r2SCAN+U gives Mg30CoTiO32 (P4/mmm) a unit cell volume (64 atoms) of 599.0 Å³.
DFT-r2SCAN predicts that Cu3SbS3 (P212121) has a cell volume V of 536.2 Å³ and a number of formula units Z of 4.
PET-OMat-S (machine-learned potential) predicts that V$_{4}$CN$_{3}$ (Pm$\bar{3}$m, no. 221) has a conventional cell volume (Z = 1) of 70.72 Å³.
DFT-r2SCAN predicts that GeO2 (P6422) has a cell volume V (9 atoms) of 147.0 Å³.